DFT results

Calculations on zinc selenite (space group Pnma) with r2SCAN yield a unit cell volume (Z = 4) of 229.2 Å³ and a volume per atom of 11.46 Å³. With r2SCAN+rVV10, we obtain for Ca5O4(OH)2 (space group P-3m1) a cell volume V of 163.2 Å³, a number of atoms in the cell of 13 and a volume per atom of 12.55 Å³. With r2SCAN+D3(BJ), we obtain for Hf$_3$Te$_2$ (space group I4/mmm) a conventional cell volume of 246.2 Å³ and a number of formula units Z of 2. With PBEsol, we obtain for cubic boron antimonide a unit cell volume (8 atoms) of 142.4 Å³. Calculations on NaCaAs (space group P4/nmm) with r2SCAN yield a unit cell volume (Z = 2) of 147.1 Å³ and a volume per atom of 24.52 Å³. With HSE06+D3, we obtain for Cu2TeBr6 (space group R-3) a unit-cell volume (hexagonal axes) of 802.7 Å³, a number of atoms in the cell of 27 and a volume per atom of 29.73 Å³. With r2SCAN+rVV10, we obtain for CsSnS$_3$ (space group P-1) a unit-cell volume of 301.7 Å³ and a number of formula units Z of 2. Calculations on chalcopyrite CuInSe2 (space group I-42d) with r2SCAN yield a unit cell volume (16 atoms) of 393.0 Å³. Calculations on SrScPd$_2$Al (space group I-4m2) with MS1 yield a unit cell volume (10 atoms) of 219.8 Å³. Calculations on Al$_3$PAs$_2$ (space group P3m1) with TPSS yield a cell volume (Z = 1) of 134.2 Å³. Calculations on GeSn$_2$N$_4$ (space group Pm) with SevenNet-l3i5+D3(BJ) (machine-learned potential) yield a cell volume of 211.9 Å³ and a number of formula units Z of 2. With PBE, we obtain for defect chalcopyrite HgAl$_2$Te$_4$ a volume of the unit cell of 471.7 Å³ and a number of atoms in the cell of 14. With r2SCAN, we obtain for Nb3Sb2Te5 (space group I-43m) a conventional cell volume of 968.4 Å³, a number of atoms in the cell of 40 and a volume per atom of 24.21 Å³. With PBEsol, we obtain for Nb$_2$Mn$_3$Al (space group P4/mmm) a volume of the conventional unit cell (6 atoms) of 80.67 Å³ and a volume per atom of 13.44 Å³. Calculations on ErBiW$_2$O$_9$ (space group Pnma) with r2SCAN+D4 yield a unit cell volume (52 atoms) of 702.0 Å³. Calculations on RuCoAl$_2$ (space group Fm-3m) with optB88-vdW yield a unit cell volume of 202.5 Å³, a number of atoms in the cell of 16 and a volume per atom of 12.65 Å³. Calculations on La$_6$ZnGe$_2$S$_{14}$ (space group P3) with r2SCAN yield a unit cell volume of 544.6 Å³ and a number of formula units Z of 1. Calculations on ThCr$_2$Si$_2$C (space group P4/mmm) with PBEsol yield a unit cell volume (Z = 1) of 83.22 Å³. With r2SCAN+rVV10, we obtain for coesite (silica) a unit cell volume of 543.4 Å³, a number of atoms in the cell of 48 and a volume per atom of 11.32 Å³. With GFN1-xTB (tight binding), we obtain for Ga$_4$As$_3$Sb (space group P-43m) a cell volume V of 202.8 Å³, a number of atoms in the cell of 8 and a volume per atom of 25.35 Å³. Calculations on BaMgAl2Si (space group Imm2) with PET-MAD-S 1.6 (machine-learned potential) yield a cell volume V of 236.4 Å³, a number of formula units Z of 2 and a volume per atom of 23.64 Å³. With r2SCAN, we obtain for SrCuSi (space group P2$_1$3) a volume of the unit cell of 265.6 Å³ and a number of formula units Z of 4. With r2SCAN, we obtain for SrPtH$_4$ (space group P4/mmm) a cell volume of 77.46 Å³, a number of atoms in the cell of 6 and a volume per atom of 12.91 Å³. Calculations on Fe$_2$CoCu (space group Cmcm) with PBEsol yield a volume of the unit cell (Z = 4) of 176.7 Å³. Calculations on MgTa2O6 (space group P42/mnm) with HSE06 yield a unit-cell volume (Z = 2) of 204.8 Å³. Calculations on CsNaSiO3 (space group C2/m) with r2SCAN yield a cell volume of 432.7 Å³ and a number of formula units Z of 4. With PBEsol, we obtain for CsKLi2Cd2O4 (space group Cm) a unit-cell volume of 323.8 Å³ and a number of atoms in the cell of 20. Calculations on Zn$_2$SSe (space group R3m) with Stillinger-Weber (force field) yield a conventional cell volume (hexagonal axes) of 257.1 Å³, a number of formula units Z of 3 and a volume per atom of 21.42 Å³. With PBEsol, we obtain for Ba$_2$ZrTiO$_6$ (space group P4/mmm) a volume of the unit cell of 136.6 Å³, a number of formula units Z of 1 and a volume per atom of 13.66 Å³. Calculations on Cd$_3$TeS$_2$ (space group C2) with r2SCAN yield a unit cell volume of 601.1 Å³ and a number of formula units Z of 4. With r2SCAN+rVV10, we obtain for CeS$_2$I$_2$ (space group C2/m) a cell volume V (20 atoms) of 701.4 Å³. Calculations on NaLa$_2$TlSe$_2$S$_2$ (space group P2/m) with r2SCAN yield a unit cell volume of 236.5 Å³ and a number of formula units Z of 1.